Calculated properties

Task: estimate the derived from AMSET without the carriers' screening of phonons (r²SCAN's bands fitted to HSE06's, with spin-orbit coupling), and from the phonons' Boltzmann equation (r²SCAN+rVV10) result for Tl2SiTe3 (P2_1/c, monoclinic) (temperature: 600, bands: hse06, carriers: electrons, doping: 19).
Answer: peak figure of merit with electrons at 600 K for the lattice scaled from 300 K 1.29

Task: estimate the derived from AMSET without the carriers' screening of phonons (r²SCAN's bands fitted to HSE06's, with spin-orbit coupling), and from the phonons' Boltzmann equation (r²SCAN) result for BeCdSi2P4 (I-4, tetragonal).
Answer: peak figure of merit with electrons at 600 K for the lattice scaled from 300 K 0.23

Q: What does derived from AMSET without the carriers' screening of phonons (r²SCAN's bands fitted to HSE06's, with spin-orbit coupling), and from the phonons' Boltzmann equation (r²SCAN) give for Li2SiSe3 (Cmc2_1, orthorhombic)?
A: The peak figure of merit with electrons at 600 K for the lattice scaled from 300 K is 0.231.